{"formula": "wurtzite-derived Zn2PN3", "case": "(010) plane strained biaxially by +2%", "xc": "DFT (r2SCAN)", "maximum first-shell N–neighbour separation r_max [Å]": 1.747, "out-of-plane strain ε_⊥ for the (010) orientation [%]": -1.409}